r2SCAN+rVV10 gives triclinic Sb₃AsO₆ [#2] a conventional cell volume of 331.8 Å³ and a number of atoms in the cell of 20.
DFT-PBEsol predicts that hexagonal HfZn₂ [#191] has a cell volume V of 48.56 Å³ and a number of formula units Z of 1.
MS1 predicts that tetragonal Mo₈Al₃B [#89] has a unit cell volume of 173.8 Å³ and a number of formula units Z of 1.
DFT-PBE predicts that Tl3AlF6 [P-3m1] has a cell volume (20 atoms) of 397.4 Å³.
OFR2 predicts that CoPd [P-6m2] has a unit cell volume (2 atoms) of 25.72 Å³ and a volume per atom of 12.86 Å³.
DFT-PBEsol predicts that orthorhombic TiSn₃O₈ [#71] has a unit cell volume (24 atoms) of 282.3 Å³ and a volume per atom of 11.76 Å³.
DFT (r2SCAN) gives rhombohedral TlLaSe₂ [#166] a volume of the conventional unit cell (hexagonal axes) of 388.4 Å³, a number of formula units Z of 3 and a volume per atom of 32.37 Å³.
DFT-PBEsol gives D022 niobium trialuminide a unit-cell volume of 125.2 Å³ and a number of atoms in the cell of 8.
rVV10 predicts that rhombohedral GaSnTe [#166] has a volume of the conventional unit cell (hexagonal axes) of 608.1 Å³, a number of atoms in the cell of 18 and a volume per atom of 33.78 Å³.
DFT (r2SCAN) gives tetragonal LiCd₂SbTe [#115] a unit cell volume (5 atoms) of 144.3 Å³.
DFT (r2SCAN) gives tetragonal ScPd₂Al [#139] a conventional cell volume of 255.4 Å³ and a number of atoms in the cell of 16.
DFT (r2SCAN) gives trigonal rubidium hexafluorohafnate [#164] a volume of the unit cell of 154.2 Å³ and a number of atoms in the cell of 9.
PET-OMAD-S (machine-learned potential) gives orthorhombic KCNSe [#57] a unit cell volume of 354.0 Å³ and a number of atoms in the cell of 16.
DFT (r2SCAN) predicts that Li2MgGeO4 [P4122] has a unit cell volume (32 atoms) of 279.0 Å³.
SevenNet-l3i5 (machine-learned potential) predicts that orthorhombic Cr₂Pd₂AgAu₃ [#69] has a volume of the conventional unit cell of 537.3 Å³ and a number of formula units Z of 4.
MACE-MPA-0 (machine-learned potential) predicts that orthorhombic RuNiCo₆ [#25] has a unit cell volume (8 atoms) of 90.59 Å³.
vdW-DF2 gives monoclinic barium bismuthate [#12] a unit cell volume of 368.7 Å³ and a number of formula units Z of 4.
MACE-MPA-0 (machine-learned potential) predicts that triclinic PdFeCu₃Ni₂ [#1] has a volume of the unit cell of 86.02 Å³, a number of atoms in the cell of 7 and a volume per atom of 12.29 Å³.
rev-vdW-DF2 gives orthorhombic WZrTe₄ [#35] a unit cell volume (Z = 2) of 333.4 Å³.
DFT-PBEsol predicts that tetragonal TiBi₂ [#140] has a cell volume V (Z = 4) of 281.7 Å³ and a volume per atom of 23.47 Å³.
MACE-MPA-0 (machine-learned potential) predicts that tetragonal LaNb₂Ru₃ [#123] has a volume of the unit cell of 109.2 Å³ and a number of formula units Z of 1.
DFT (r2SCAN) gives tetragonal Sc₃ZrSb₂ [#139] a unit cell volume of 555.6 Å³ and a number of atoms in the cell of 24.
hybrid DFT (HSE06) predicts that orthorhombic ScZrRuIr [#44] has a cell volume V (Z = 2) of 134.9 Å³.
DFT (r2SCAN) gives orthorhombic Mg₂AlSbN₄ [#31] a unit cell volume of 200.6 Å³, a number of atoms in the cell of 16 and a volume per atom of 12.54 Å³.